First-principles data

Task: estimate the r²SCAN result for Ga7 Li2 (space group Cm).
Answer: formation energy per atom -0.23 eV atom⁻¹